Computed values

DFT-LDA run on cubic rubidium niobate finished: unit cell volume = 63.08 Å³, number of atoms in the cell = 5
r2SCAN meta-GGA run on Cs1 I4 Mg1 Rb1 [Cmmm] finished: unit cell volume = 1272 Å³, number of formula units Z = 4
DFT (PBEsol) run on Al1 Ga1 P2 [P3m1] finished: unit cell volume = 243.5 Å³, number of formula units Z = 3
r2SCAN+D3(BJ) run on NaGaVO4 [I-4] finished: unit cell volume (Z = 2) = 205.9 Å³, volume per atom = 14.71 Å³
vdW-DF3-opt2 run on Zr3S2Te4 [P3m1] finished: unit cell volume = 246.8 Å³, number of formula units Z = 1
r2SCAN meta-GGA run on YScO3 (yttrium orthoscandate) [Ibca] finished: unit cell volume (Z = 16) = 1071 Å³
r2SCAN+rVV10 run on C9H7NS [P2_12_12_1] finished: unit cell volume (72 atoms) = 748.1 Å³
DFT (PBEsol) run on W3MoO12 [P4] finished: unit cell volume = 216.3 Å³, number of formula units Z = 1
r2SCAN meta-GGA run on Ba1 Cd1 O1 Se1 [Pm] finished: unit cell volume = 385.7 Å³, number of atoms in the cell = 16
RPBE run on As2 Mn2 Zn1 [P-3m1] finished: unit cell volume = 87.20 Å³, number of formula units Z = 1
r2SCAN meta-GGA run on AlB2-type titanium diboride [P6/mmm] finished: unit cell volume (Z = 1) = 25.62 Å³, volume per atom = 8.540 Å³
r2SCAN+U+rVV10 run on Ca1 Mn2 O4 [C222_1] finished: unit cell volume (28 atoms) = 300.4 Å³
HSE06 hybrid DFT run on AuAg2Zn [C2/m] finished: unit cell volume = 134.7 Å³, number of formula units Z = 2
DFT (PBEsol) run on CaLaGa4 [Imm2] finished: unit cell volume (12 atoms) = 257.1 Å³
r2SCAN+rVV10 run on CdAu2SiTe4 [I-4] finished: unit cell volume (Z = 2) = 485.1 Å³
DFT (PBEsol) run on Br4 I1 In1 K4 [I4/m] finished: unit cell volume (Z = 2) = 729.1 Å³
DFT (PBEsol) run on Mg3 P1 Sb1 [P3m1] finished: unit cell volume = 112.4 Å³, number of formula units Z = 1
PET-MAD-S 1.6 (machine-learned potential) run on Si6 Ta1 V1 W1 [Fmm2] finished: unit cell volume (Z = 4) = 481.7 Å³, volume per atom = 13.38 Å³
r2SCAN meta-GGA run on Li18PdTa17O36 [P3m1] finished: unit cell volume (72 atoms) = 688.3 Å³
DFT (PBEsol) run on CdZn5Te6 [Cm] finished: unit cell volume (Z = 2) = 694.4 Å³
r2SCAN+rVV10 run on Bi3 Te4 [R-3m] finished: unit cell volume (hexagonal axes, Z = 3) = 723.9 Å³
HSE06 hybrid DFT run on Al4 O10 Sn1 Ti1 [Amm2] finished: unit cell volume = 336.0 Å³, number of formula units Z = 2
r2SCAN meta-GGA run on SrAu2O4 [I41/a] finished: unit cell volume (28 atoms) = 394.9 Å³
DFT (PBEsol) run on O8 Si2 Ti1 Zr1 [I-4] (remark: doubtful: it relaxed to a cell whose proportions differ from the given one's by over 8%) finished: unit cell volume = 223.2 Å³, number of formula units Z = 2
MACE-MPA-0 (machine-learned potential) run on FeSe (iron monoselenide) [P6_3/mmc] finished: unit cell volume = 64.12 Å³, number of formula units Z = 2
DFT (PBEsol) run on Al1 Sc3 Si2 [Immm] finished: unit cell volume (Z = 2) = 219.8 Å³
r2SCAN+rVV10 run on N6 Sr1 [Fddd] finished: unit cell volume = 815.5 Å³, number of atoms in the cell = 56
DFT (PBEsol) run on Ag3 As1 Na3 Sb1 [R3m] finished: unit cell volume (hexagonal axes, 24 atoms) = 572.6 Å³
r2SCAN meta-GGA run on Cd1 Pb1 Se4 Zn1 [I-4] finished: unit cell volume = 395.9 Å³, number of atoms in the cell = 14
r2SCAN50 run on S1 Se1 Te2 Zn4 [Amm2] finished: unit cell volume = 391.7 Å³, number of formula units Z = 2
PET-OMAD-S (machine-learned potential) run on Al2 B1 Ga1 P4 [P3m1] finished: unit cell volume (Z = 1) = 144.5 Å³
MACE-MPA-0 (machine-learned potential) run on Ag1 Ca2 Cu1 La2 Pd2 [Cm] finished: unit cell volume = 411.1 Å³, number of formula units Z = 2